1. Fm-3m Al(111) on Pmn21 AgCu2PS4(010): r²SCAN+rVV10 minimum distance across the interface d_min 2.30 Å, interface dipole Δ -0.550 eV
2. NbAs [No. 109], evaluated at temperature T = 300 K: r²SCAN Λ_median of heat-carrying phonons 66 nm, v_median of heat-carrying phonons 2.9 km/s, median phonon lifetime (heat-carrying modes) 25 ps
3. SrCa₂(PO₄)₂ [No. 166], holes: r²SCAN + spin-orbit coupling Seebeck coefficient (1e+18 cm⁻³ doping, 300 K) 726 uV/K, Seebeck coefficient (1e+19 cm⁻³ doping, 300 K) 528 uV/K, Seebeck coefficient (1e+20 cm⁻³ doping, 300 K) 332 uV/K, Seebeck coefficient (1e+21 cm⁻³ doping, 300 K) 154 uV/K
4. Hg8Cd7TiTe8S8 [P1]: r²SCANh maximum local magnetic moment 1.50 Bohr magnetons, magnetization 0.02 T